Simulation summary

According to r²SCAN, KU2P3O14 (Pbcn) has a unit cell volume of 1254 Å³, a number of atoms in the cell of 80 and a volume per atom of 15.68 Å³.
At the r2SCANh level, PbMg17Zn18Se18S18 (P3m1) shows a unit cell volume of 1658 Å³ and a number of formula units Z of 1.